According to r²SCAN with HSE06 band edges, a Ca vacancy in Ca4 O19 P6 (space group #2) (Wyckoff position 2i (0.19, 0.01, 0.63), at the chemical potential limit that most favours the defect) (remark: further charges may be stable) has a formation energy with Fermi level in mid gap of -0.18 eV.

According to r²SCAN+rVV10, Pb1 Pu1 Te2 (space group #166) has a net moment of 1.50 μB/atom.